Calculated properties

When Cu2HgSnTe4 [Fmm2] is calculated with BEEF-vdW, the cell volume is 1032 Å³, the number of atoms in the cell is 32 and the volume per atom is 32.25 Å³. When rock-salt HfC [Fm-3m] is calculated with GGA-PBE, the cell volume is 100.4 Å³ and the number of formula units Z is 4. When full-Heusler Pd2MnSb is calculated with PET-OMat-S (machine-learned potential), the cell volume (Z = 4) is 270.5 Å³ and the volume per atom is 16.90 Å³. When RuLi [P-6m2] is calculated with AM05, the cell volume is 26.20 Å³ and the number of formula units Z is 1. We ran MACE-MPA-0 (machine-learned potential) on InGaSc2O6 [R3] and found that its cell volume (hexagonal axes) is 353.2 Å³, its number of atoms in the cell is 30 and its volume per atom is 11.77 Å³. When Co2Lu2O3Se2 [I4/mmm] is calculated with GGA-PBEsol (remark: not the ground state), the cell volume (18 atoms) is 258.9 Å³. When CrRbCl3 [C2/c] is calculated with HSE06 hybrid DFT (remark: not the ground state), the cell volume (Z = 8) is 1145 Å³. We ran DFT-LDA on AlIn3P3Sb [Pmm2] and found that its cell volume is 204.6 Å³, its number of formula units Z is 1 and its volume per atom is 25.58 Å³.